crystal, space group, functional, result
Nb₂Te, P4/nmm, PBEsol+DMFT, Sommerfeld coefficient 6.720 mJ/(mol K²)
InAuPdZr, F4̄3m, DFT (r2SCAN), energy above the ground-state hull 37 meV per atom; energy of cohesion 4.55 eV atom⁻¹; density of states at the Fermi level 0.40 per eV per atom; Sommerfeld constant without mass enhancement 3.80 mJ/(mol K²); ρ_calc 11.38 g cm⁻³; formation energy per atom including spin-orbit coupling -0.657 eV atom⁻¹
CsBr₂Cl₄, I4̄2d, r2SCAN+rVV10, energy above the ground-state hull 58 meV per atom; energy of cohesion 2.06 eV atom⁻¹; density of states at the Fermi level 0.27 per eV per atom; Sommerfeld constant without mass enhancement 4.48 mJ/(mol K²); ρ_calc 3.23 g cm⁻³
Ga₄Pt₃RhBa₂, P4̄m2, DFT (r2SCAN), energy above the ground-state hull 40 meV per atom; energy of cohesion 4.63 eV atom⁻¹; density of states at the Fermi level 0.38 per eV per atom; Sommerfeld constant without mass enhancement 9.1 mJ/(mol K²); ρ_calc 9.97 g cm⁻³; formation energy per atom including spin-orbit coupling -0.822 eV atom⁻¹